trigonal zinc tantalate (P321); DFT-r2SCAN (remark: signs depend on the cell's orientation); electronic contribution to the Pockels coefficient r41 0.00 pm/V; electronic contribution to the Pockels coefficient r11 0.04 pm/V
tetragonal BeCdSi₂P₄ (I4̄); DFT-r2SCAN (remark: signs depend on the cell's orientation); electronic contribution to the Pockels coefficient r63 2.34 pm/V; electronic contribution to the Pockels coefficient r41 2.29 pm/V; electronic contribution to the Pockels coefficient r51 0.14 pm/V; electronic contribution to the Pockels coefficient r13 0.14 pm/V
monoclinic AgZnGaS₃ (Cm); DFT-r2SCAN (remark: signs depend on the cell's orientation); electronic contribution to the Pockels coefficient r11 2.57 pm/V; electronic contribution to the Pockels coefficient r33 -2.08 pm/V; electronic contribution to the Pockels coefficient r31 -1.36 pm/V; electronic contribution to the Pockels coefficient r53 -1.37 pm/V; electronic contribution to the Pockels coefficient r51 -0.90 pm/V; electronic contribution to the Pockels coefficient r13 -0.93 pm/V
orthorhombic AgAlP₂S₆ (Fdd2); DFT-r2SCAN (remark: signs depend on the cell's orientation); electronic contribution to the Pockels coefficient r13 0.27 pm/V; electronic contribution to the Pockels coefficient r33 -0.72 pm/V; electronic contribution to the Pockels coefficient r51 0.20 pm/V; electronic contribution to the Pockels coefficient r23 -0.37 pm/V; electronic contribution to the Pockels coefficient r42 -0.32 pm/V
triclinic Ca₄Ti₄GeSi₃O₂₀ (P1); DFT-r2SCAN (remark: signs depend on the cell's orientation); electronic contribution to the Pockels coefficient r22 -0.52 pm/V; electronic contribution to the Pockels coefficient r21 0.15 pm/V; electronic contribution to the Pockels coefficient r62 0.15 pm/V; electronic contribution to the Pockels coefficient r12 -0.14 pm/V; electronic contribution to the Pockels coefficient r61 -0.12 pm/V; electronic contribution to the Pockels coefficient r11 0.16 pm/V
orthorhombic Rb₂LiPO₄ (Cmc2₁); DFT-r2SCAN (remark: signs depend on the cell's orientation); electronic contribution to the Pockels coefficient r33 0.58 pm/V; electronic contribution to the Pockels coefficient r51 -0.68 pm/V; electronic contribution to the Pockels coefficient r13 -0.68 pm/V; electronic contribution to the Pockels coefficient r42 0.23 pm/V; electronic contribution to the Pockels coefficient r23 0.23 pm/V
half-Heusler ScPdSb; DFT-r2SCAN (remark: signs depend on the cell's orientation); electronic contribution to the Pockels coefficient r41 3.29 pm/V
monoclinic Fe₂Se₃S (Pm); DFT-r2SCAN (remark: signs depend on the cell's orientation); electronic contribution to the Pockels coefficient r11 0.43 pm/V; electronic contribution to the Pockels coefficient r21 0.16 pm/V; electronic contribution to the Pockels coefficient r31 0.19 pm/V; electronic contribution to the Pockels coefficient r13 -0.13 pm/V; electronic contribution to the Pockels coefficient r23 -0.16 pm/V; electronic contribution to the Pockels coefficient r62 0.12 pm/V
tetragonal Ba₃Sr₉Al₄O₁₆F₄ (P422); DFT-r2SCAN (remark: signs depend on the cell's orientation); electronic contribution to the Pockels coefficient r41 0.00 pm/V
15R-zinc(II) sulfide; DFT-r2SCAN (remark: signs depend on the cell's orientation); electronic contribution to the Pockels coefficient r33 -1.52 pm/V; electronic contribution to the Pockels coefficient r13 0.64 pm/V; electronic contribution to the Pockels coefficient r51 0.63 pm/V; electronic contribution to the Pockels coefficient r22 -0.22 pm/V